Calculated properties

FeNiP in P4/nmm, tetragonal by r2SCAN => mean Bader basin volume (Fe) 10.3 Å³, mean Bader basin volume (Ni) 9.6 Å³, mean Bader basin volume (P) 14.3 Å³
CaLaGa3S7 in P21, monoclinic, V_S center, site 2a at 0.19 0.0 0.11 by r²SCAN with HSE06 band edges (remark: further charges may be stable) => zero phonon line (electron capture at charge +2) 1.83 eV, relaxation energy (electron capture at charge +2) 1.20 eV, emission peak if radiative (electron capture at charge +2) 0.63 eV, emission width at 300 K (electron capture at charge +2) 0.59 eV
Sr2CrN3 in P-1, electrons by HSE06 + spin-orbit coupling => Seebeck coefficient at 600 K (doping 1e+18 per cm³) -670 μV/K, Seebeck coefficient at 600 K (doping 1e+19 per cm³) -472 μV/K, Seebeck coefficient at 600 K (doping 1e+20 per cm³) -278 μV/K, Seebeck coefficient at 600 K (doping 1e+21 per cm³) -107 μV/K
CsSmO2 in P63/mmc, hexagonal, at 600 K by r2SCAN => cubic forces at classical thermal displacements percent of harmonic 26, four phonon percent of heat carrying phonons scattering 17, tunnelling percent of conductivity 9
cubic ZnTe(111)B/rhombohedral B(10-11) by r²SCAN+rVV10 with HSE06 band edges => valence offset (film less substrate) -0.298 eV, conduction offset (film less substrate) -0.317 eV
Cu4Zn2Sn2Se7S in P1 by PBEsol => lowest optical phonon at the zone centre (negative if imaginary) 39.86 cm⁻¹
C8H3BrO4Zn in P21/c, monoclinic by r²SCAN+rVV10 => quadrupole coupling size (Br) 570 MHz, highest NQR line (Br) 286 MHz
Sc2SiSe in Cmcm, orthorhombic by SevenNet-0 (machine-learned potential) => volume 19.6 Å³ per atom
tetragonal Pd4S(001) on a tetragonal Sr2ZnN2(110) substrate by r²SCAN+rVV10 => shortest distance across 2.06 Å, interface dipole 2.07 eV
Ti8Ga4C3N in P-3m1, trigonal by r2SCAN => shear modulus 120 GPa, Young's modulus 287 GPa, Poisson ratio 0.19, density 5.50 g/cm³, hydrostatic bulk modulus 155 GPa, universal anisotropy index 0.01
Ag2GaAlO4 in P-3m1 by r²SCAN + spin-orbit coupling => valence spin splitting 0.00 meV, valence spin splitting coefficient α 0.00 eV Å, conduction spin splitting 0.00 meV, conduction spin splitting coefficient α 0.00 eV Å
BaWN3 in C2/m, monoclinic, valence-band holes by r²SCAN + spin-orbit coupling (remark: The undoped crystal's own electrons and holes change the coefficient by 10 μV/K or more up to 10¹⁸ per cm³ at 900 K, and the second set's often at heavier doping and lower temperature too. Those values hang on the gap, and on giving electrons and holes the same relaxation time. r2SCAN usually makes a gap too narrow. HSE06 gives these bands a gap of 2.02 eV) => highest power factor over relaxation time (300 K) 19 ×10¹⁰ W/(m K² s), highest power factor over relaxation time (600 K) 31 ×10¹⁰ W/(m K² s), highest power factor over relaxation time (900 K) 34 ×10¹⁰ W/(m K² s)
Mg4HgS5 in R3m, rhombohedral by r²SCAN+rVV10 => energy of formation -1.35 eV per atom
Li2Ba2SbAs in P-6m2, hexagonal, Fe_Li center, site 1d at 1/3 2/3 0.5, in the growth that favours it most by r²SCAN+rVV10 with HSE06 band edges => formation energy with Fermi level in mid gap 1.15 eV
Y2Ni3CuAl4 in P-4m2 by r2SCAN => elastic constant (C11) 154 GPa, elastic constant (C12) 75.2 GPa, elastic constant (C13) 103 GPa, elastic constant (C33) 131 GPa, elastic constant (C44) 29.3 GPa, elastic constant (C66) 31.5 GPa
TaV3O10 in P1, triclinic by r²SCAN+U => net moment 0.00 μB per atom
Nb12Al3Sb in Pmmm, orthorhombic by r2SCAN => permittivity at 633 nm (ε1) 0.10, permittivity at 633 nm (ε2) 27
Y2Ag3GeTe6 in C2/m, monoclinic by r²SCAN+rVV10 => nearest neighbours (Ag–Te) 2.86 Å, nearest neighbours (Ge–Te) 2.95 Å, nearest neighbours (Y–Te) 3.05 Å
chromium sesquisulfide (Cr2S3) in P21/m, monoclinic by r2SCAN => highest phonon frequency 390 cm-1, highest longitudinal phonon frequency at gamma 388 cm-1, mean phonon frequency 253 cm-1, Debye temperature of the mean phonon frequency 486 K, widest phonon gap 0 cm-1, zero point energy 47.1 meV/atom
TiNb2Ga2 in P4/mbm, tetragonal by r2SCAN => reflectance (450 nm) 47 %, reflectance (550 nm) 46 %, reflectance (633 nm) 49 %, reflectance (650 nm) 49 %
Cu2CdGeTe2Se2 in C2 by r²SCAN + spin-orbit coupling (remark: The undoped crystal's own electrons and holes change the coefficient by 10 μV/K or more up to 10¹⁸ per cm³ at 300 K, up to 10¹⁹ at 600 K and up to 10²⁰ at 900 K, and the second set's often at heavier doping and lower temperature too. Those values, of which some even have their sign reversed, hang on the gap, and on giving electrons and holes the same relaxation time. r2SCAN usually makes a gap too narrow. HSE06 gives these bands a gap of 0.69 eV) => undoped Seebeck coefficient (300 K) -188 μV/K, undoped Seebeck coefficient (600 K) -130 μV/K, undoped Seebeck coefficient (900 K) -95 μV/K
Cs2KYAs2 in Ibam, orthorhombic by r²SCAN+rVV10 => hydrostatic bulk modulus 18.9 GPa
Zr3Co in Cmcm, orthorhombic by r2SCAN => elastic constant (C11) 176 GPa, elastic constant (C12) 68.3 GPa, elastic constant (C13) 79.0 GPa, elastic constant (C22) 144 GPa, elastic constant (C23) 77.5 GPa, elastic constant (C33) 135 GPa
silver tetraiodozincate (Ag2ZnI4) in Pmn21, orthorhombic, Hg_Zn center, 1 in 4 by PBEsol+D3(BJ) (remark: doubtful: it includes the strain energy of another functional's geometry) => substitution energy 0.81 eV